r2SCAN predicts that Be3CdSTe3 in No. 160 has a cell volume (hexagonal axes, Z = 3) of 557.8 Å³. PBEsol predicts that Rb2LiIrH6 in P-3m1 has a cell volume (10 atoms) of 149.5 Å³. PBE+U gives Mn4ZrSn5O15 in No. 35 a cell volume of 692.5 Å³ and a number of atoms in the cell of 50. PBE gives In2IrRh in No. 123 a cell volume of 68.32 Å³ and a number of atoms in the cell of 4.